Calculated properties

Formula; Symmetry; Case; Theory; Remark; Result
NbSnF6; P21/c; -; r2SCAN+rVV10; -; enthalpy of formation -2.94 eV per atom
amorphous Hf2Si2N2O5; -; oxygen antisite on the nitrogen site; hybrid DFT (HSE06); "this method missed its lab check in oxides; a learned potential made the glass"; trap level σ over sites (vertical transition -1 → 0, energies from E_v) 1.10 eV
AuAg3TeSe; R3; -; DFT (r2SCAN); -; lowest zone-centre optic mode frequency (negative when imaginary) 42.63 cm⁻¹
Ca(001) on Ta2C(0001) (anti-CdI2 structure); -; -; r2SCAN+rVV10; -; "ideal work of separation 2.07 J/m2; adhesion work (no more than twice the surface energy of the metal) 1.10 J/m2; Young–Dupré contact angle 0 degrees; metal–substrate distance 2.82 Å"